Compound  Symmetry  Functional  Result
TlSe-type thallium indium diselenide  -  r2SCAN  cell volume (16 atoms) 461.6 Å³
In₅N₂P₂As  Imm2  r2SCAN  cell volume 430.8 Å³; number of atoms in the cell 20
SnSiGe₂  P3m1  GFN1-xTB (tight binding)  cell volume 305.1 Å³; number of atoms in the cell 12
BSb  F-43m  PBE  cell volume 147.2 Å³; number of formula units Z 4
PTaO₄  Amm2  r2SCAN  cell volume (12 atoms) 198.0 Å³
BAlN2  P3m1  PBEsol  cell volume 32.84 Å³; number of atoms in the cell 4
W₈Pd  I4/mmm  r2SCAN  cell volume 286.0 Å³; number of atoms in the cell 18; volume per atom 15.89 Å³
Ag2Si2O5  Pc  r2SCAN  cell volume 253.8 Å³; number of formula units Z 2; volume per atom 14.10 Å³
Ti₆CN₅  P6̄m2  PBEsol  cell volume 116.3 Å³; number of atoms in the cell 12
NpPd₃Be₂  P6/mmm  PBE  cell volume (Z = 1) 90.72 Å³
BaMg2Al2N4  C2/m  r2SCAN  cell volume 233.8 Å³; number of atoms in the cell 18; volume per atom 12.99 Å³
AlGaN2  Cm  PBEsol  cell volume (16 atoms) 174.6 Å³; volume per atom 10.91 Å³
Pb₂NbTiO₆  P4/mmm  MACE-MPA-0 (machine-learned potential)  cell volume 132.9 Å³; number of atoms in the cell 10
TaNb₆Ag  Pm3̄  BEEF-vdW  cell volume 146.9 Å³; number of atoms in the cell 8; volume per atom 18.36 Å³
Be₂B₂O₅  P2₁  r2SCAN  cell volume (Z = 2) 127.6 Å³; volume per atom 7.090 Å³
Ba₂PdNiSb₂  P6̄m2  PBEsol  cell volume (Z = 1) 168.8 Å³; volume per atom 28.13 Å³
PtCu  Pmmn  PBEsol  cell volume 54.03 Å³; number of formula units Z 2; volume per atom 13.51 Å³
La₂Ni₄Si₃Ge  Amm2  PBEsol  cell volume 322.5 Å³; number of formula units Z 2; volume per atom 16.13 Å³
C₇H₆N₄Se  P1̄  rVV10  cell volume 390.4 Å³; number of atoms in the cell 36
In₄AlGaPAs₅  Cm  PBEsol  cell volume 619.9 Å³; number of atoms in the cell 24; volume per atom 25.83 Å³
Ta₄CrW₃N₄  I4mm  r2SCAN  cell volume 290.2 Å³; number of formula units Z 2
Ni3Fe2GeO8  R-3m  r2SCAN  cell volume (hexagonal axes, 42 atoms) 422.5 Å³; volume per atom 10.06 Å³
Pd₃PtCu₆  P2₁/m  r2SCAN  cell volume (20 atoms) 259.0 Å³; volume per atom 12.95 Å³
AlN  F-43m  optB86b-vdW  cell volume 84.56 Å³; number of atoms in the cell 8
SnGe2Si2  Cm  r2SCAN  cell volume 473.2 Å³; number of atoms in the cell 20
Sr6PN  C2/m  r2SCAN+rVV10  cell volume (16 atoms) 620.3 Å³
BeMn₃Se₄  Cm  HSE06  cell volume (16 atoms) 376.1 Å³
Cd3SeTe2  P31m  BLYP  cell volume (12 atoms) 436.3 Å³
HfRuGe  Pnma  PBEsol  cell volume (Z = 4) 193.9 Å³
YAlSe₃  Pm  r2SCAN+rVV10  cell volume 277.4 Å³; number of atoms in the cell 10
BaMnGa₂Ge  P4/mmm  WC  cell volume (5 atoms) 103.1 Å³
La₂SnTe  C2/c  r2SCAN+rVV10  cell volume 1116 Å³; number of atoms in the cell 32; volume per atom 34.89 Å³